Computed values

Formula & Space group & System & Functional & Remark & Result & experiment \\
\hline
beta-BaZr(PO$_4$)$_2$ & - & - & r2SCAN meta-GGA & - & electron DOS effective mass 1.0 mₑ; effective density of states in the conduction band at 300 K 2.6e+19 cm^-3; E$_{CB2}$ − E$_{CB1}$ 0.46 eV; m$_h$ 7.6 mₑ; effective hole mass for density of states calculations 18 mₑ; effective density of states in the valence band at 300 K 2e+21 cm^-3 & - \\
amorphous 69.5Al$_2$O$_3$–30.5HfO$_2$ (mol%) & - & - & r2SCAN+rVV10 & a learned potential made the glass & mass per unit volume 4.64 g/cc & - \\
Cs6K3AlSb4 & P63/mmc & (10-12) surface, ending in half a plane of Cs over Sb, 2 K, Cs, 2 Cs, K, Al, 2 Cs, 2 Sb and 2 Sb, from the bulk band edges & HSE06 hybrid DFT & - & surface electron affinity 1.0 eV & - \\
Sc-Zn-Ga compound Sc$_2$Zn$_{16}$Ga & R3m & - & r2SCAN meta-GGA & - & gallium electric field gradient (V$_{zz}$) -6.88 ×10²¹ V/m²; gallium electric field gradient (EFG) asymmetry parameter 0.00; Ga NQCC (absolute value) 28.5 MHz; highest-frequency Ga NQR line 14.2 MHz & - \\
YTeS & Immm & - & HSE06 hybrid DFT & - & theoretical band gap with SOC 0.00 eV & - \\
TlVO$_2$F$_2$ & P2$_1$/m & - & r2SCAN meta-GGA & - & valence-band separation E$_{v1}$ − E$_{v2}$ 0.00 eV & - \\
Mg-Pt-Zn compound MgPt$_5$Zn$_2$ & I4/mmm & - & r2SCAN meta-GGA & - & B$_0$ 199 GPa & - \\
Na2MnCr2Se6 & C2/m & - & r2SCAN meta-GGA & - & magnetisation μ$_{0M}$ 0.43 T & - \\
copper magnesium fluoride CuMgF$_6$ & R$\bar{3}$ & - & r2SCAN meta-GGA & - & electron effective mass along c 21 mₑ & - \\
MnCoLi2 & P4/mmm & - & PET-OMat-S (machine-learned potential) & doubtful: the cell is unstable against strain in DFT & elastic constant C$_{11}$ 28.80 GPa; elastic constant C$_{12}$ 62.98 GPa; elastic constant C$_{13}$ 29.81 GPa; elastic constant C$_{33}$ 95.81 GPa; elastic constant C$_{44}$ 32.45 GPa & - \\
rubidium silver vanadium bromide Rb$_2$AgVBr$_6$ & C2/m & - & r2SCAN+U+rVV10 & - & ⟨q$_{Bader}$⟩(Rb) 0.87 e; ⟨q$_{Bader}$⟩(Ag) 0.51 e; ⟨q$_{Bader}$⟩(V) 1.63 e; ⟨q$_{Bader}$⟩(Br) -0.65 e & - \\
Sr2Ir2O7 & Fd-3m & - & r2SCAN meta-GGA & - & largest atomic magnetic moment 0.19 Bohr magnetons; magnetisation μ$_{0M}$ 0.08 T; absolute DOS spin polarization at E$_F$ 57 %; lowest energy among non-FM spin configurations, referenced to FM 5 meV per magnetic atom & - \\
BaCa$_6$O(PO$_4$)$_4$ & R$\bar{3}$m & - & r2SCAN shifted to the HSE06 gap & - & refractive index extrapolated to infinite wavelength 1.68; electronic dielectric constant 2.83; refractive index at 589 nm 1.70; double refraction at long wavelengths 0.005; birefringence (λ = 589 nm) 0.005; Abbe number V$_d$ 67 & - \\
ZnMnTa2O8 & C2 & - & r2SCAN+U & - & zinc electric field gradient (V$_{zz}$) 5.53 ×10²¹ V/m²; zinc electric field gradient (EFG) asymmetry parameter 0.90; Zn NQCC (absolute value) 16.3 MHz; highest-frequency Zn NQR line 4.39 MHz & - \\
Ni2CuAl & I-4m2 & - & DFT (PBEsol) & - & average volume per atom 11 Å^3/atom & - \\
ZrGeO$_4$ & C2/c & substitutional Si on the Ge site ($\mathrm{Si_{Ge}}$), 1 in 4 & SG4 & - & substitutional energy -2.9 eV & - \\
wurtzite InP & P63mc & +1.5% shear strain between [11-20] and [0001] & r2SCAN+D3(BJ) & - & energy difference ΔE with respect to the unstrained lattice 0.501 meV/atom; σ$_{shear}$ 0.421 GPa & - \\
CuGa(Te$_{1-x}$Se$_x$)$_2$ (x = 0.375) & I$\bar{4}$2d & random-alloy phase & HSE06 hybrid DFT & - & theoretical band gap 1.2 eV & undoped CuGaTe1.25Se0.75 (alloy, chalcopyrite, I-42d): band gap = 1.44 eV \\
titanium ruthenium oxide TiRu$_2$O$_6$ & P4$_2$/mnm & - & r2SCAN meta-GGA & - & largest atomic magnetic moment 0.97 Bohr magnetons; magnetisation μ$_{0M}$ 0.00 T; lowest energy among non-FM spin configurations, referenced to FM -161 meV per magnetic atom & - \\
S7 Sr3 U1 & Imm2, orthorhombic & - & r2SCAN+rVV10 & - & theoretical band gap 0.7 eV & - \\
hafnium copper phosphide HfCuP$_2$ & P4/nmm & - & r2SCAN meta-GGA & - & E$_{form}$ -0.8 eV/atom & - \\
strontium tin phosphide SrSn$_2$P$_2$ & P$\bar{3}$m1 & - & r2SCAN+rVV10 & - & strontium electric field gradient (V$_{zz}$) -0.98 ×10²¹ V/m²; strontium electric field gradient (EFG) asymmetry parameter 0.00; Sr NQCC (absolute value) 7.23 MHz; highest-frequency Sr NQR line 1.20 MHz; tin electric field gradient (V$_{zz}$) -10.0 ×10²¹ V/m²; tin electric field gradient (EFG) asymmetry parameter 0.00 & - \\
RuIn2 & P4/mmm & - & r2SCAN meta-GGA & - & R at λ = 450 nm 29 %; R at λ = 550 nm 30 %; R at λ = 633 nm 36 %; R at λ = 650 nm 37 % & - \\
zirconium nitride Zr$_3$N & Im$\bar{3}$ & - & r2SCAN meta-GGA & the magnetic order is undecided & largest atomic magnetic moment 0.05 Bohr magnetons; magnetisation μ$_{0M}$ 0.07 T; absolute DOS spin polarization at E$_F$ 5 %; lowest energy among non-FM spin configurations, referenced to FM 1 meV per magnetic atom & - \\
Sr$_2$Ag$_2$NiO$_2$Se$_2$ & I4/mmm & - & r2SCAN meta-GGA & - & maximum sphere-projected spin moment 1.52 Bohr magnetons & - \\
hafnium rhodium iridium arsenide Hf$_2$RhIrAs$_2$ & Pm & substitutional Ge on the As site ($\mathrm{Ge_{As}}$), site 1b at 0.62 0.5 0.38 & r2SCAN with HSE06 band edges & - & ε(0/−) − E$_v$ 0.01 eV; E$_c$ − ε(0/−) 0.55 eV & - \\
rutile SnO$_2$ & - & (110) surface, top layer O, then Sn$_2$O$_2$ & r2SCAN meta-GGA & - & surface energy per unit area 1.4 J/m^2 & - \\
SiSe & Cmc2$_1$ & - & r2SCAN+rVV10 & - & E$_{exf}$ per unit area 16.8 meV/Å^2; exfoliation energy E$_{exf}$ (dispersion term omitted) 3.96 meV/Å^2 & - \\
ruthenium cobalt nickel silicide Ru$_2$CoNiSi$_4$ & Cmmm & - & r2SCAN meta-GGA & doubtful: the average over energy may be far from the value at the Fermi level itself, and can even change the other way & electronic density of states near the Fermi level (within about 0.2 eV) 0.582 states/eV per atom & - \\
Ti-Ir compound Ti$_5$Ir$_3$ & P6$_3$/mcm & - & r2SCAN meta-GGA & - & shortest Ti–Ti bond length 2.54 Å; nearest-neighbour bond length d(Ti–Ir) 2.63 Å & - \\
HfTi3N2 & P-3m1 & - & r2SCAN meta-GGA & - & unscreened Drude plasma energy 2.82 eV; minimum unscreened plasma energy over polarizations 2.61 eV; lowest-energy plasmon 15.54 eV; absorptance averaged over the solar spectrum in the opaque limit 49 %; visible light transmittance of a 10 nm film 27 %; width of the hyperbolic region 0.00 eV & - \\
dysprosium antimonide Dy$_5$Sb$_3$ & P6$_3$/mcm & - & r2SCAN+rVV10 & 4f moments left out & d(log moment)/d(log volume) 0.62; bulk modulus of elasticity 74.9 GPa & - \\